ScSn2TaO6 (scandium tin tantalum oxide) (No. 123) was studied in MACE-MPA-0 (machine-learned potential), where its unit cell volume equals 137.6 Å³ and its number of formula units Z equals 1.